Simulation summary

YAl<sub>3</sub>O<sub>6</sub> (space group R3), +0.75% axial strain in the [0001] direction
functional: r2SCAN meta-GGA
lowest optical phonon at the zone centre (negative if imaginary): 166.2 cm⁻¹
mean electronic relative permittivity: 3.477
long-wavelength refractive index (mean over directions): 1.865
birefringence (extraordinary less ordinary index): -0.035

CsScSe<sub>2</sub> (space group P-3m1)
functional: DFT (PBEsol)
lowest optical phonon at the zone centre (negative if imaginary): 52.52 cm⁻¹
mean electronic relative permittivity: 6.913
long-wavelength refractive index (mean over directions): 2.629

InGaSSe (space group P6<sub>3</sub>mc), strained +1.5% in shear between [1-100] and [0001]
functional: r²SCAN+D3(BJ)
lowest optical phonon at the zone centre (negative if imaginary): 17.65 cm⁻¹

InAl<sub>4</sub>SbAs<sub>4</sub> (space group R3m), under biaxial strain of -0.5% in the (11-20) plane
functional: r2SCAN meta-GGA
lowest optical phonon at the zone centre (negative if imaginary): 39.61 cm⁻¹

Ga5P2As3 (space group I-4m2), on the lattice of In5P2As3
functional: PET-OMat-S (machine-learned potential)
lowest optical phonon at the zone centre (negative if imaginary): 53.82 cm⁻¹

Ca2CdIBr5 (space group Cm)
functional: r²SCAN+D3(BJ)
lowest optical phonon at the zone centre (negative if imaginary): 32.06 cm⁻¹

Pb<sub>5</sub>Au<sub>2</sub>O<sub>8</sub> (space group I4/mmm)
functional: DFT (PBEsol)
lowest optical phonon at the zone centre (negative if imaginary): -26.71 cm⁻¹

W<sub>3</sub>Nb<sub>3</sub>Pt<sub>2</sub> (space group Pmm2)
functional: DFT (PBEsol)
lowest optical phonon at the zone centre (negative if imaginary): 69.54 cm⁻¹

CdZn<sub>2</sub>STe<sub>2</sub> (space group I-4m2), +1.5% axial strain in the [001] direction
functional: MACE-MPA-0 (machine-learned potential)
lowest optical phonon at the zone centre (negative if imaginary): 35.34 cm⁻¹

IrPtAl2 (space group Cmme)
functional: DFT (PBEsol)
lowest optical phonon at the zone centre (negative if imaginary): 35.28 cm⁻¹
electron-phonon coupling constant λ: 0.448
electrons' mean free path at 300 K: 6.163 nm

Al<sub>2</sub>BPAs<sub>2</sub> (space group P3m1), at a pressure of 3 GPa
functional: DFT (PBEsol)
lowest optical phonon at the zone centre (negative if imaginary): 55.59 cm⁻¹
mean lattice thermal conductivity at 300 K: 16.02 W/(m K)
lattice thermal conductivity across the c axis at 300 K: 16.75 W/(m K)
lattice thermal conductivity along the c axis at 300 K: 14.57 W/(m K)
mean lattice thermal conductivity at 300 K with a single isotope of each element: 16.05 W/(m K)

TaMo4 (space group I4/m), +1.2% biaxial strain in the (001) plane
functional: CHGNet 0.3.0 (machine-learned potential)
lowest optical phonon at the zone centre (negative if imaginary): 51.90 cm⁻¹